{"compound": "AuCu3-type LuGa₃(211)", "method": "r²SCAN", "workfunction [eV]": 3.96}
{"compound": "LiMnCl3", "space_group": "R-3", "method": "r²SCAN+U", "first-neighbor distance r(Li–Cl) [Å]": 2.50, "first-neighbor distance r(Mn–Cl) [Å]": 2.51}
{"compound": "LaNiRu", "space_group": "No. 74", "method": "r²SCAN", "K_0 [GPa]": 128}
{"compound": "C₁₉H₁₂N₂O₂S", "space_group": "No. 2", "method": "r²SCAN+rVV10", "electron effective mass along [101] [m0]": 2.4, "electron effective mass m_e* at 17° to [110] [m0]": 27, "electron effective mass m_e* at 20° to [1−1−1] [m0]": 41}
{"compound": "LaRuNiGa2", "space_group": "P4/nmm", "system": "neutral Ga vacancy (4-fold site), 30-atom cell, from the pure elements", "method": "HSE06", "remark": "doubtful: it includes the strain energy of another functional's geometry", "formation energy E_f [eV]": 2.36}
{"compound": "tetragonal CoPt (100)/CsCl-type ThTe (110)", "method": "r²SCAN+rVV10", "W_sep [J/m²]": 4.10, "smallest cross-interface atomic separation [Å]": 2.70, "junction contact potential [eV]": 2.10}
{"compound": "Ag₄CoAl₅", "space_group": "No. 123", "method": "MACE-MPA-0 (machine-learned potential)", "lowest ω_opt(Γ) (< 0 if imaginary) [1/cm]": 26.12}
{"compound": "Cd₃S₂BrCl", "space_group": "No. 198", "method": "HSE06", "computed electronic band gap [eV]": 3.29}
{"compound": "cubic KCl (100)/cubic BaS (100)", "method": "r²SCAN+rVV10 with HSE06 band edges", "valence band offset (KCl relative to BaS) [eV]": -2.39, "conduction band offset (KCl relative to BaS) [eV]": 1.14}
{"compound": "LaCuMgSe₃", "space_group": "No. 11", "method": "HSE06 + spin-orbit coupling", "intrinsic electron or hole concentration at 900 K [cm^-3]": 8.2e+15}
{"compound": "Cd5S2Te3", "space_group": "Imm2", "method": "PBEsol+D3(BJ)", "computed electronic band gap [eV]": 0.22}
{"compound": "Pt₆AuAl", "space_group": "No. 123", "method": "r²SCAN", "real part ε_1 of the complex permittivity for 633 nm light": -10, "ε″(633 nm)": 24}
{"compound": "parascandolaite (KMgF₃)", "system": "Mg interstitial, in the growth that favours it most", "method": "r²SCAN with HSE06 band edges", "remark": "further charges may be stable", "ΔH_f (E_F = E_VBM + E_g/2) [eV]": 1.07}
{"compound": "Tl₂Cd₂UO₆", "space_group": "No. 12", "method": "r²SCAN", "computed electronic band gap [eV]": 1.53}
{"compound": "ordered Na₀.₅Li₀.₅Sn", "space_group": "No. 166", "method": "r²SCAN", "K_0 [GPa]": 21}
{"compound": "KTlPu₂Cl₈", "space_group": "No. 10", "method": "r²SCAN+rVV10", "computed electronic band gap [eV]": 0.80}